Computed values

r2SCAN run on K2Li4LaAcAs4 (#12) finished: minimum first-shell coordination distance d_min of La = 3.170 Å, d_max from La to its first coordination shell = 3.404 Å